At the DFT-r2SCAN level, MgAg6Al3 (space group P21/m) shows a volume per atom of 16.7 Å^3/atom. At the r2SCAN+rVV10 level, amorphous Sn71Zr29 oxide (remark: a learned potential made the glass) shows a Cahill-Watson-Pohl minimum thermal conductivity at T = 300 K of 1.0 W/mK, a Cahill-Pohl minimum thermal conductivity at high temperature of 1.1 W/mK, a longitudinal sound speed cL of 5.49 km/s and a transverse acoustic velocity of 2.85 km/s. At the r2SCANh level, marcasite-type iron diselenide (space group Pnnm) shows a spin magnetic moment of Fe of 0.00 μ_B. At the DFT-PBEsol level, In7PAs6 (space group R3m) (under uniaxial strain of -2% in the [11-20] direction) shows a strain-induced change in total energy of 2.636 meV/atom and an axial stress under uniaxial loading (tensile positive) of -1.521 GPa. At the DFT-r2SCAN level, a crystalline WZrC2/Al2O3 stack (remark: a learned potential made the glass; this method failed its lab check) shows a gate electrode EWF of 3.918 eV. When ZnTe (cubic, F-43m) is measured, the band gap is 2.25 eV (300 K). At the DFT-HSE06 level, zinc telluride (space group P6422) shows a theoretical minimum direct energy gap of 1.339 eV. According to r2SCAN+rVV10 with HSE06 band edges, P on Se's site in BiSiSe3 (space group R-3) has an E(0/-) - E_VBM of 0.02 eV and an E_CBM - E(0/-) of 1.28 eV. At the DFT-HSE06 level, a H–Cl defect pair (H_i–Cl_S) in cubic zinc monosulfide shows a total magnetization for charge state q = 0 of 0 μ_B. According to DFT (LDA), YLaSe4 (space group C2/m) has a me* of 0.39 m_e. At the DFT-r2SCAN level, Ca5Al2Si2N8 (space group Pbcn) shows an rms vibrational amplitude of Ca in the a direction at 298 K of 0.082 Å, a root-mean-square displacement of calcium atoms along b at 298 K of 0.078 Å, an rms thermal displacement of Ca atoms parallel to c at 298 K of 0.080 Å, an rms vibrational amplitude of Al in the a direction at 298 K of 0.061 Å, a root-mean-square displacement of aluminum atoms along b at 298 K of 0.057 Å and an rms thermal displacement of Al atoms parallel to c at 298 K of 0.062 Å. According to r2SCAN+rVV10, MgSr3O (space group Pm-3m) has an unscreened free-carrier plasma energy ħω_p of 3.08 eV, a first (lowest) plasmon energy of 4.23 eV, a transparency bandwidth above the plasmon resonance of 0.00 eV, a solar absorptance αs (opaque) of 53 %, a T_lum (film thickness 10 nm) of 48 % and a ⟨ε2^inter⟩ (800–2500 nm) of 12. At the r2SCAN with spin–orbit coupling level, NpNaTe2O8 (space group P-1) shows a valence-band spin splitting Δv of 0.00 meV, a valence-band spin-splitting coefficient α of 0.00 eV Å, an energy separation of the spin-split conduction bands of 0.00 meV and a conduction-band spin-splitting constant α of 0.00 eV Å.